DFT results

With r2SCAN+U, we obtain for Ni3OF5 (P1, #1) a conventional cell volume of 198.4 Å³ and a number of formula units Z of 2.
Calculations on TiTaAl4 (F222) with PET-OMat-S (machine-learned potential) yield a volume of the conventional unit cell (24 atoms) of 398.6 Å³.
Calculations on ordered Lu2Se2.5S0.5 (P-1, #2) with SCAN+rVV10 (remark: doubtful: the cell isn't fully relaxed) yield a unit cell volume of 255.7 Å³ and a number of atoms in the cell of 10.
With PBEsol, we obtain for LiVPO5 (Aem2) a volume of the conventional unit cell of 348.8 Å³, a number of formula units Z of 4 and a volume per atom of 10.90 Å³.
Calculations on PbTlSeCl (R3m, #160) with r2SCAN+rVV10 yield a conventional cell volume (hexagonal axes) of 368.2 Å³ and a number of atoms in the cell of 12.
With PET-MAD-S 1.6 (machine-learned potential), we obtain for ordered Cs1.5K0.5S (P-4m2, #115) a unit cell volume (6 atoms) of 256.5 Å³ and a volume per atom of 42.75 Å³.
With r2SCAN, we obtain for Ra2LiAtO6 (Fm-3m, #225) a volume of the unit cell of 615.2 Å³ and a number of formula units Z of 4.
With PBEsol, we obtain for Y2Mn3CoSi4 (P-4m2) a conventional cell volume (Z = 1) of 149.1 Å³ and a volume per atom of 14.91 Å³.
Calculations on InNaO2 (R-3m, #166) with LAK yield a conventional cell volume (hexagonal axes) of 150.5 Å³ and a number of atoms in the cell of 12.
Calculations on Ni9CrSc2 (P4/mmm, #123) with PET-OMat-S (machine-learned potential) yield a conventional cell volume (Z = 1) of 145.0 Å³.
Calculations on Cs4FeO4 (P42/n) with PBE yield a unit cell volume of 492.3 Å³ and a number of atoms in the cell of 18.
Calculations on PbSn3Hg4S4 (P3m1, #156) with r2SCAN (remark: doubtful: it relaxed to a cell whose proportions differ from the given one's by over 8%) yield a unit-cell volume (12 atoms) of 334.1 Å³.
Calculations on Hg2Cd2KAs3 (R-3m, #166) with MACE-MPA-0 (machine-learned potential) yield a unit-cell volume (hexagonal axes, 24 atoms) of 667.4 Å³.
With r2SCAN, we obtain for TlAl2Mn3Ti6 (Cmmm, #65) a volume of the conventional unit cell of 362.1 Å³, a number of atoms in the cell of 24 and a volume per atom of 15.09 Å³.
With PBEsol, we obtain for Nb4P2O (P-6m2, #187) a volume of the conventional unit cell of 107.6 Å³ and a number of atoms in the cell of 7.
Calculations on Ca4NaB3N6 (Im-3m, #229) with r2SCAN+rVV10 yield a volume of the unit cell of 372.7 Å³, a number of formula units Z of 2 and a volume per atom of 13.31 Å³.
Calculations on Zn2Sn2AsBi2Sb (P1, #1) with HISS yield a volume of the unit cell of 246.6 Å³ and a number of atoms in the cell of 8.
With PBE, we obtain for WC-type NbN a unit cell volume of 21.86 Å³, a number of atoms in the cell of 2 and a volume per atom of 10.93 Å³.
Calculations on AuK2Br4 (P4/mmm, #123) with r2SCAN yield a unit cell volume (7 atoms) of 242.0 Å³.
Calculations on ScGaAl2P4 (P4/mmm) with MACE-MPA-0 (machine-learned potential) yield a volume of the conventional unit cell of 136.8 Å³, a number of atoms in the cell of 8 and a volume per atom of 17.10 Å³.
Calculations on COS (R3m, #160) with PBEsol+D3(BJ) yield a unit cell volume (hexagonal axes) of 177.5 Å³, a number of atoms in the cell of 9 and a volume per atom of 19.72 Å³.
Calculations on alpha-NaFeO2-type HfSrN2 (R-3m, #166) with r2SCAN yield a unit cell volume (hexagonal axes, Z = 3) of 171.2 Å³.
With PBEsol, we obtain for Ta2C (R-3m, #166) a cell volume (hexagonal axes, 9 atoms) of 123.3 Å³.
With r2SCAN, we obtain for GaMg4Ba5 (P4/mmm, #123) a cell volume V of 400.8 Å³ and a number of formula units Z of 1.
Calculations on ordered InP0.25As0.75 (Pm, #6) with optPBE-vdW yield a conventional cell volume (8 atoms) of 233.7 Å³.
With r2SCAN, we obtain for MoZnCa2O6 (R3, #146) a conventional cell volume (hexagonal axes) of 354.6 Å³ and a number of atoms in the cell of 30.
With LDA, we obtain for L12 Ir3Zr (Pm-3m, #221) a unit-cell volume of 60.27 Å³, a number of atoms in the cell of 4 and a volume per atom of 15.07 Å³.
With PBE, we obtain for beta1-ZnNi (P4/mmm, #123) a unit cell volume of 24.09 Å³ and a number of formula units Z of 1.
With PBEsol, we obtain for MoIr5 (C2/m) a unit cell volume of 170.3 Å³ and a number of formula units Z of 2.
With LDA, we obtain for ordered In0.5Al0.5Sb (R3m, #160) a unit cell volume (hexagonal axes, 12 atoms) of 375.5 Å³.
With PBEsol, we obtain for Ti3CSe (Cmcm, #63) a unit cell volume of 268.0 Å³ and a number of formula units Z of 4.
Calculations on RhMnTi2 (Fm-3m, #225) with r2SCAN yield a volume of the conventional unit cell of 221.1 Å³, a number of atoms in the cell of 16 and a volume per atom of 13.82 Å³.